Computed values

[r2SCAN+rVV10] orthorhombic AgPaTe3 in Cmcm: unit cell volume (Z = 4) = 582.8 Å³, volume per atom = 29.14 Å³
[r²SCAN] monoclinic BaGd2Se3 in C2/m: unit cell volume = 334.8 Å³, number of atoms in the cell = 12
[GGA-PBEsol] B1 PbS: unit cell volume = 205.7 Å³, number of formula units Z = 4
[GGA-PBEsol] orthorhombic RbLiBr2 in Immm: unit cell volume = 489.7 Å³, number of formula units Z = 4, volume per atom = 30.61 Å³
[r²SCAN] triclinic RbScC2S4O2 in P-1: unit cell volume = 203.0 Å³, number of atoms in the cell = 10, volume per atom = 20.30 Å³
[LDA] cubic Cu in Im-3m: unit cell volume (2 atoms) = 22.06 Å³, volume per atom = 11.03 Å³
[GGA-PBEsol] Cs2I3BrF2 in I4mm: unit cell volume = 584.6 Å³, number of atoms in the cell = 16, volume per atom = 36.53 Å³
[r²SCAN] orthorhombic Ag5Al in Cmmm: unit cell volume = 202.5 Å³, number of atoms in the cell = 12, volume per atom = 16.88 Å³
[rev-vdW-DF2] orthorhombic SnP in Cmc21: unit cell volume (48 atoms) = 1267 Å³
[PET-MAD-S 1.6 (machine-learned potential)] α-Ti: unit cell volume = 34.89 Å³, number of atoms in the cell = 2
[rev-vdW-DF2] Mn2Mo3O8 in P63mc: unit cell volume = 295.4 Å³, number of formula units Z = 2
[GGA-PBEsol] tetragonal Ga2Al2NAs3 in P-4m2: unit cell volume (Z = 1) = 150.1 Å³
[AM05] cubic YbAl2 in Fd-3m: unit cell volume (24 atoms) = 470.9 Å³, volume per atom = 19.62 Å³
[BEEF-vdW] tetragonal ZnAl2GeN4 in I-42m: unit cell volume (Z = 2) = 179.7 Å³
[HSE] monoclinic CdSbTe2Cl in C2/m: unit cell volume (20 atoms) = 646.4 Å³
[r²SCAN] hexagonal AgNbSe2 in P63/mmc: unit cell volume = 159.9 Å³, number of atoms in the cell = 8
[BLYP] KMgPO4 in P21/c: unit cell volume (Z = 8) = 877.6 Å³
[SCAN+rVV10] trigonal WTiSi3C5 in P3m1: unit cell volume (10 atoms) = 113.5 Å³
[r²SCAN] rhombohedral La2Al17 in R-3m: unit cell volume (hexagonal axes) = 1047 Å³, number of atoms in the cell = 57
[HSE] orthorhombic TiMoGe2Si2 in Amm2: unit cell volume = 172.7 Å³, number of atoms in the cell = 12
[r2SCAN+rVV10] cubic LiOH in P213: unit cell volume (12 atoms) = 97.20 Å³, volume per atom = 8.100 Å³
[r²SCAN] orthorhombic ordered YSc0.5In0.5N2 in Cmme: unit cell volume (32 atoms) = 429.5 Å³, volume per atom = 13.42 Å³
[HSE] monoclinic Ca2YAgSe4 in P2/m: unit cell volume (Z = 1) = 201.5 Å³, volume per atom = 25.19 Å³
[r2SCAN+rVV10+SOC] AgCu2Al2 in Cm: unit cell volume (10 atoms) = 137.2 Å³